Crystal; Space group; Method; Remark; Net magnetic moment [μB per formula unit]
K2SnSe3; P-1; r2SCAN meta-GGA; -; 0.00
B8MoU2W; No. 38; DFT-LDA; doubtful; 0.00
Mg5Ni2O8; No. 71; r2SCAN meta-GGA; -; 0.00
Sr-åkermanite (MgO7Si2Sr2); -; r2SCAN meta-GGA; -; 0.00
Co2CuSe2; No. 115; r2SCAN meta-GGA; -; 0.00
AgHg2Pt2; No. 166; DFT (PBEsol); -; 0.00
cubic perovskite FeLaO3; -; r2SCAN meta-GGA; another spin order may be lower; 4.20
Co2NbPb; No. 225; SCAN; another spin order may be lower; 3.00